Computed values

Compound, Symmetry, Method, Remark, Result
Pb2Ge3, "Imma, orthorhombic", r2SCAN meta-GGA, -, volume of the unit cell 600.1 Å³; number of formula units Z 4
B2 CoHf, "Pm-3m, cubic", r2SCAN meta-GGA, -, volume of the unit cell (2 atoms) 31.82 Å³
MoGeO2, "C2/m, monoclinic", HSE06 hybrid DFT, -, volume of the unit cell (Z = 2) 92.79 Å³
Al3Pd2Hf3, "P-62m, hexagonal", DFT (PBEsol), -, volume of the unit cell 143.7 Å³; number of atoms in the cell 8; volume per atom 17.96 Å³
ZrW2, P63/mmc, r2SCAN+SOC, -, volume of the unit cell 222.4 Å³; number of formula units Z 4
BeMgSi2As4, "I-4, tetragonal", r2SCAN meta-GGA, -, volume of the unit cell (16 atoms) 338.6 Å³; volume per atom 21.16 Å³
ScLuB2O6, "R-3, rhombohedral", r2SCAN meta-GGA, -, "volume of the unit cell (hexagonal axes, Z = 3) 318.7 Å³; volume per atom 10.62 Å³"
Ba2FeN, I4/mcm, r2SCAN meta-GGA, -, volume of the unit cell 476.8 Å³; number of atoms in the cell 16; volume per atom 29.80 Å³
Fe2NaAs2, "I4/mmm, tetragonal", DFT (PBE), -, volume of the unit cell 178.8 Å³; number of atoms in the cell 10; volume per atom 17.88 Å³
MnFeCo2Ga4, C2/m, r2SCAN meta-GGA, -, volume of the unit cell 204.6 Å³; number of atoms in the cell 16; volume per atom 12.79 Å³
Li6SbAs, I41/amd, r2SCAN meta-GGA, -, volume of the unit cell 510.4 Å³; number of formula units Z 4; volume per atom 15.95 Å³
CuAgIrCo, "P3m1, trigonal", DFT (PBE), -, volume of the unit cell (Z = 1) 56.12 Å³; volume per atom 14.03 Å³
Fe3Ge, "Pm-3n, cubic", r2SCAN meta-GGA, -, volume of the unit cell (8 atoms) 98.89 Å³; volume per atom 12.36 Å³
Al4In2PSb5, "P3m1, trigonal", r2SCAN+D4, -, volume of the unit cell (Z = 1) 352.8 Å³; volume per atom 29.40 Å³
VCu3Se3Te, "R3m, rhombohedral", TPSSh, -, volume of the unit cell (hexagonal axes) 550.7 Å³; number of atoms in the cell 24
MnLi2F4, "Cmmm, orthorhombic", DFT (PBEsol), -, volume of the unit cell (14 atoms) 156.6 Å³; volume per atom 11.18 Å³
In2B5Sb7, R3m, HSE06 hybrid DFT, -, "volume of the unit cell (hexagonal axes, Z = 3) 913.9 Å³; volume per atom 21.76 Å³"
Al3Mn2Ru, "P4/mmm, tetragonal", DFT (PBEsol), -, volume of the unit cell (6 atoms) 76.91 Å³
KSbF6, R-3, BLYP+U, -, volume of the unit cell (hexagonal axes) 414.5 Å³; number of formula units Z 3; volume per atom 17.27 Å³
CsTl4Cl5, Cmcm, DFT (PBE), -, volume of the unit cell 1430 Å³; number of formula units Z 4; volume per atom 35.76 Å³
Si3Ge4, R-3m, PET-OMAD-S (machine-learned potential), -, "volume of the unit cell (hexagonal axes, 42 atoms) 900.0 Å³; volume per atom 21.43 Å³"
LaSb2O4I, "P4/mmm, tetragonal", r2SCAN meta-GGA, -, volume of the unit cell 147.8 Å³; number of formula units Z 1
AlRu5W2B2, "P4/mbm, tetragonal", r2SCAN meta-GGA, -, volume of the unit cell (Z = 2) 246.6 Å³
MoCrCa2O8, "I-4m2, tetragonal", TPSS, doubtful, volume of the unit cell (Z = 2) 353.0 Å³